Simulation summary

With r2SCAN, we obtain for wurtzite-kesterite ZnAg2SiS4 ((010)-plane biaxial strain: -1.5%) a static relative permittivity of 8.
With PBEsol, we obtain for Na3TeF (Pm-3m) (under an applied pressure of 4 GPa) a static relative permittivity of 8.
With r2SCAN and r2SCAN+rVV10, we obtain for the copper gold gallium telluride CuAuGa2Te4 (I-4) a static relative permittivity of 16.
Calculations on MgSr3Ge2O8 (C2/c) with r2SCAN yield a static relative permittivity of 16.